crystal & symmetry & theory & upper-to-lower edge frequency ratio of the lowest phonon band gap (r2SCAN, 1 if no gap) & phonon zero-point energy computed with the r2SCAN functional [meV atom⁻¹] & S$_{vib}$(298 K, r2SCAN) [J/(mol K)] \\
\hline
Zn$_{2}$BeO$_{3}$ & No. 36 & r2SCAN+rVV10, harmonic & 1.28 & 77.5 & 100.2 \\